| formula | symmetry | method | position of the strongest infrared absorption band [cm^-1] | IR intensity of the most intense mode [km/mol] | total infrared intensity [km/mol] | highest infrared-active longitudinal optical mode frequency [cm^-1] |
|---|---|---|---|---|---|---|
| La4MnOS6 | P6_3mc | r2SCAN and HSE06 | 184 | 2545 | 7952 | 405 |